Calculated properties

## Pd$_3$Pt$_2$NiSiGe$_2$ (Pm, no. 6)
r2SCAN results
volume of the unit cell (9 atoms): 129.8 Å³

## Mo$_8$Zn (I4/mmm, no. 139)
PBEsol results
cell volume: 273.4 Å³
number of formula units Z: 2

## K$_4$ZnNiSe$_4$ (C2/m, no. 12)
r2SCAN results
unit cell volume (Z = 2): 537.3 Å³
volume per atom: 26.86 Å³

## InMo$_3$Se$_3$ (P6$_3$/m, no. 176)
r²SCANh results
volume of the unit cell: 318.6 Å³
number of atoms in the cell: 14
volume per atom: 22.76 Å³

## Mg2Al2GeTe3 (P21)
HSE06 results
unit-cell volume: 481.6 Å³
number of atoms in the cell: 16
volume per atom: 30.10 Å³

## EuIn$_2$O$_4$ (C2/m, no. 12)
PET-OMat-S (machine-learned potential) results
cell volume (14 atoms): 223.8 Å³

## CsTi$_9$N$_{12}$ (C2/m, no. 12)
r2SCAN results
cell volume (44 atoms): 583.0 Å³
volume per atom: 13.25 Å³

## BaLaCuSe3 (Cmcm)
HSE06 results
unit cell volume (24 atoms): 676.1 Å³
volume per atom: 28.17 Å³

## BaAgTeF (P4/nmm, no. 129)
r2SCAN results
volume of the conventional unit cell (8 atoms): 200.1 Å³

## TiRuPtAl (I-4m2, no. 119)
SOGGA11 results
volume of the unit cell: 117.1 Å³
number of formula units Z: 2

## bonattite (CuSO$_4$·3H$_2$O)
r2SCAN results
volume of the conventional unit cell: 528.0 Å³
number of atoms in the cell: 60
volume per atom: 8.800 Å³

## tungsten hexachloride (P-31m, no. 162)
rev-vdW-DF2 results
unit cell volume: 175.7 Å³
number of atoms in the cell: 7